First-principles data

| formula | space group | method | result |
|---|---|---|---|
| FeGa intermetallic | R-3m | PBEsol+DMFT at 600 K with a fixed double counting, paramagnetic | paramagnet's gap by DMFT 0.0 eV; largest instantaneous local moment along one axis by DMFT 2.25 μB; paramagnet's largest lasting local moment along one axis by DMFT 1.65 μB |
| K2TiAt6 | Fm-3m | r2SCAN+rVV10 | mean electron mass 1.60 m_e |